First-principles data

[r²SCAN+U] Na2TiV2O6 (C2/m): m_e*[010] = 1.5 m_e, electron effective mass at 7° from the normal to the bc plane = 2.9 m_e, m_e* (7° from [001]) = 8.9 m_e
[r²SCAN+rVV10] CsRbHfCl6 (P-31c): effective mass of electrons in the (001) plane = 14 m_e, m_e* along c = 15 m_e
[r²SCAN+rVV10] Zn2(SeO3)Cl2 (P21/c): electron mass 20° off the [10−1] direction = 1.4 m_e, m_e*[010] = 2.1 m_e, electron mass 20° off the [101] direction = 6.0 m_e
[r²SCAN+U+rVV10] TlSrFe2Br8 (P1): electron mass 3° off the [1−10] direction = 28 m_e, electron mass 2° off the [110] direction = 40 m_e
[r²SCAN] CsLi2F3 (Cmcm): electron effective mass along a = 0.54 m_e, m_e*[010] = 0.58 m_e, m_e* along c = 0.61 m_e
[r²SCAN+U+rVV10] Ni(H2PO4)2·2H2O (P21/c): m_e*[010] = 45 m_e
[r²SCAN+rVV10] Na2SeI6 (R-3): effective mass of electrons in the (001) plane = 2.8 m_e, m_e* along c = 0.90 m_e
[r²SCAN+rVV10] Tl2LaNpSe4 (P2/m): m_e*[010] = 0.57 m_e, effective mass of electrons at an angle of 10° to the crystallographic a axis = 1.2 m_e, electron effective mass m_e* at 10° from the (001) normal = 2.5 m_e
[r²SCAN+U] Sr3CoNbO7 (Aea2): electron effective mass along a = 0.34 m_e, m_e*[010] = 0.34 m_e
[r²SCAN] AcNiPuS4 (P-1): electron effective mass at 6° from the b axis = 2.7 m_e, electron mass 13° off the [101] direction = 15 m_e, electron mass 23° off the [10−1] direction = 23 m_e
[r²SCAN+rVV10] Cs3Y3ZrS8 (R-3m): effective mass of electrons in the (001) plane = 0.58 m_e, m_e* along c = 0.93 m_e
[r²SCAN+U] Li2FeO2 (C2/m): electron effective mass along [10−1] = 0.62 m_e, m_e*[010] = 0.67 m_e, electron effective mass along [101] = 1.2 m_e
[r²SCAN] Tl2RhF6 (P-3m1): effective mass of electrons in the (001) plane = 39 m_e
[r²SCAN+rVV10] C2H6KO6P (P21/c): m_e*[010] = 9.9 m_e, electron effective mass at 11° from the normal to the bc plane = 20 m_e, m_e* (11° from [001]) = 35 m_e
[r²SCAN] NaAg2GaF6 (P21/c): effective mass of electrons at an angle of 9° to the crystallographic a axis = 0.49 m_e, m_e*[010] = 0.50 m_e, electron effective mass m_e* at 9° from the (001) normal = 0.51 m_e
[r²SCAN+rVV10] Ta2Se9 (C2/c): m_e* (9° from [001]) = 0.40 m_e, m_e*[010] = 2.1 m_e, electron effective mass at 9° from the normal to the bc plane = 2.1 m_e
[r²SCAN] KLiZnP2O7 (Pmc21): electron effective mass along a = 0.52 m_e, m_e* along c = 0.56 m_e, m_e*[010] = 0.57 m_e
[r²SCAN] Rb3Be2PaO6 (P-3m1): effective mass of electrons in the (001) plane = 1.1 m_e, m_e* along c = 5.6 m_e
[r²SCAN+U] Ca2Cr3O8 (P-1): electron mass 11° off the [01−1] direction = 2.0 m_e, electron effective mass at 15° from the normal to the bc plane = 4.8 m_e, electron mass 9° off the [111] direction = 8.8 m_e
[r²SCAN+rVV10] RbPbYO3 (P21/m): electron effective mass along a = 0.84 m_e, m_e*[010] = 1.0 m_e, conduction-band effective mass normal to the (001) plane = 13 m_e
[r²SCAN+rVV10] C3H10Cl5Hg2N (P-1): electron mass 21° off the [111] direction = 0.82 m_e, electron mass 15° off the [10−1] direction = 0.91 m_e, electron mass 8° off the [1−11] direction = 0.97 m_e
[r²SCAN] MgAs2O6 (P-31m): effective mass of electrons in the (001) plane = 0.36 m_e, m_e* along c = 0.51 m_e
[r²SCAN+rVV10] Tl3Hg2Cl7 (I4/mmm): effective mass of electrons in the (001) plane = 0.36 m_e, m_e* along c = 3.9 m_e
[r²SCAN+rVV10] LiHgSCl (R3m): effective mass of electrons in the (001) plane = 0.089 m_e, m_e* along c = 0.60 m_e
[r²SCAN+U] VSb3(PO4)6 (R3): effective mass of electrons in the (001) plane = 0.81 m_e, m_e* along c = 0.77 m_e
[r²SCAN] KPbVO5 (C2/c): m_e* along c = 0.55 m_e, m_e*[010] = 1.1 m_e, electron effective mass m* parallel to the reciprocal axis a* = 2.5 m_e
[r²SCAN] Na3NbO4 (P2/c): m_e* (2° from [001]) = 3.2 m_e, electron effective mass at 2° from the normal to the bc plane = 5.2 m_e, m_e*[010] = 7.6 m_e
[r²SCAN+rVV10] C10H10O5Pb (P-1): electron mass 16° off the [110] direction = 1.2 m_e, electron effective mass m_e* at 15° from the (001) normal = 2.1 m_e, electron mass 17° off the [1−10] direction = 2.4 m_e
[r²SCAN+rVV10] Al(NH3)3Cl3 (P-1): conduction-band effective mass 9° off the ac-plane normal = 0.41 m_e, effective mass of electrons at an angle of 18° to the crystallographic a axis = 0.42 m_e, electron effective mass m_e* at 16° from the (001) normal = 0.43 m_e
[r²SCAN+rVV10] WMo2Se2S4 (P3m1): effective mass of electrons in the (001) plane = 0.44 m_e
[r²SCAN] RhGeF6 (P-1): m_e* along c = 2.4 m_e, effective mass of electrons at an angle of 3° to the crystallographic a axis = 5.2 m_e, conduction-band effective mass 3° off the ac-plane normal = 18 m_e
[r²SCAN+rVV10] Tl3LaPr2Te6 (C2/m): electron effective mass along a = 0.45 m_e, m_e*[010] = 0.47 m_e, conduction-band effective mass normal to the (001) plane = 2.4 m_e